[r2SCAN+D3(BJ)] H2As2ZrO6 (P-3m1, #164): volume of the conventional unit cell = 147.2 Å³, number of atoms in the cell = 11
[PET-OMat-S (machine-learned potential)] V4W (R-3m, #166): volume of the conventional unit cell (hexagonal axes, Z = 3) = 209.7 Å³, volume per atom = 13.98 Å³
[GGA-PBEsol] Hg3Zn2Al (Cmmm, #65): volume of the conventional unit cell = 229.6 Å³, number of atoms in the cell = 12, volume per atom = 19.13 Å³
[MACE-MPA-0 (machine-learned potential)] Sc2InGaO6 (P-6m2, #187): volume of the conventional unit cell = 124.1 Å³, number of formula units Z = 1
[GGA-PBEsol] Cu4Hg2Ge2Te7S (P1, #1): volume of the conventional unit cell = 430.8 Å³, number of formula units Z = 1, volume per atom = 26.93 Å³
[r²SCAN] SrPt2ZnGa (I-4m2): volume of the conventional unit cell (Z = 2) = 198.8 Å³, volume per atom = 19.88 Å³
[GGA-PBEsol] L21 ZrCo2Al: volume of the conventional unit cell = 215.5 Å³, number of atoms in the cell = 16
[r²SCAN] Ti3Ta3N5 (C2/m, #12): volume of the conventional unit cell = 474.3 Å³, number of formula units Z = 4